Calculations on V₃Si₂O₈ (space group Pc) with r2SCAN+U yield a bulk modulus of 186 GPa.